SrFe12O19 (space group P63/mmc) | revPBE | a: 5.914 angstrom | unit-cell parameter c: 23.364 angstrom; vs experimental value: a = 5.864, c = 23.03 Å (M-type hexagonal ferrite)
La2RuIrB2N2 (space group P-4m2) | r²SCAN | magnitude of the Ru quadrupole coupling constant: 159 MHz | Ru NQR frequency ν_NQR (highest line): 47.7 MHz
Sc2MnNiO6 (space group P21/c) | PBEsol+DMFT (remark: not the ground state) | largest lasting magnetic moment of any d shell in the paramagnetic regime: 2.931 Bohr magnetons | max. instantaneous d moment: 3.121 Bohr magnetons
CdSe0.257S0.743 (space group F-43m), random mixed crystal | HSE | calculated band gap: 1.94 eV